CuCrP2S6 (P21/c) by r2SCAN+rVV10 => modulus of rigidity 23 GPa, tensile modulus 57 GPa
BiSbAs2 (No. 160), tin replacing antimony, 1 in 7 by r2SCAN+D3(BJ) => unit cell dimension a 4.002 Å, c lattice constant 24.05 Å, average bond length at the dopant site (3 nearest neighbors) 2.749 Å, change in cell volume per atom -0.980 %
AgAl5Te8 (P-42m) by r2SCAN+rVV10 => specific heat capacity at constant volume cV (T = 298 K) 0.258 J g⁻¹ K⁻¹
Ca3In2Cl8 (No. 12) by r2SCAN+rVV10 => minimum calcium–chlorine bond distance d_min 2.70 Å, minimum indium–chlorine bond distance d_min 3.03 Å
Ru7Ni (No. 225) by r²SCAN => K0 319 GPa
CaB2C2 (No. 140) by HSE06 => theoretical Eg (direct) 1.68 eV
AgFeS2 (I-42d) by r²SCAN => rms vibrational amplitude of silver in the c direction at 298 K 0.191 Å, r.m.s. amplitude of thermal vibration of Ag transverse to the c-axis at T = 298 K 0.161 Å, rms vibrational amplitude of iron in the c direction at 298 K 0.112 Å, r.m.s. amplitude of thermal vibration of Fe transverse to the c-axis at T = 298 K 0.113 Å, rms vibrational amplitude of sulfur in the c direction at 298 K 0.129 Å, r.m.s. amplitude of thermal vibration of S transverse to the c-axis at T = 298 K 0.123 Å
Sc5CSe4 (No. 87) by r²SCAN => K0 79 GPa
EuDyCuS3 (No. 62) by HSE06 (remark: 4f levels left out) => theoretical band gap Eg 1.51 eV
V2Ru3Ge2 (R3m) by r²SCAN => E_hull 12 meV/atom, crystal binding energy relative to isolated atoms 5.55 eV/atom, volumetric mass density 9.03 g cm⁻³
InGa4Al2Sb7 (No. 160), -4.5% biaxial strain in the (0001) plane by HSE06 => theoretical band gap Eg 0.62 eV
potassium ferrite (No. 61), (010) face by r²SCAN => surface energy 0.99 J/m²
Li5CuTe3 (No. 15) by r²SCAN => EFG Vzz (Cu) -1.22 ×10²¹ V/m², ηQ(Cu) 0.90, size of the Cu NMR quadrupolar coupling CQ 6.50 MHz, highest nuclear quadrupole resonance frequency of copper 3.66 MHz
Sn2SiS4 (No. 8) by r2SCAN+rVV10 => hole mass along the b-axis 0.37 m_0, effective mass of holes at 8° to the a-axis 0.51 m_0, mh* (8° from c*) 1.6 m_0
HoPt2Si (No. 62) by r²SCAN => minimum platinum–silicon bond distance d_min 2.47 Å, minimum holmium–silicon bond distance d_min 2.94 Å
Rh6Sn5B2 (P-62m) by PBEsol + SOC => Drude plasma frequency in the a direction 3.2 eV, c-axis plasma frequency 3.4 eV